First-principles data

| compound | space group | case | functional | cleaving energy [J/m2] |
|---|---|---|---|---|
| Te2As2S | P-1, triclinic | isolated sheet, 2 layers | r2SCAN+D3(BJ)-ATM | 0.27 |
| Mo2SSe2Te | Cm | sheet, 2 layers | HSE06+D3 | 0.34 |
| Li2PdBr6 | P-31m, trigonal | isolated sheet, 4 layers | HSE06+D3 | 0.15 |
| Ga2SnI6 | R3, rhombohedral | isolated sheet, 4 layers | rVV10 | 0.27 |
| Mg2Ga2S2Se3 | P-3m1, trigonal | isolated sheet, 2 layers | r2SCAN+D3(BJ) | 0.28 |
| TaSn2S2Se4 | C2/m, monoclinic | isolated sheet, 2 layers | r2SCAN+D3(BJ) | 0.33 |
| InGa2Te3 | C2/m, monoclinic | isolated sheet, 1 layer | r2SCAN+D3(BJ) | 0.24 |
| HfSe3 | P21/m | sheet, 1 layer | r2SCAN+D3(BJ) | 0.38 |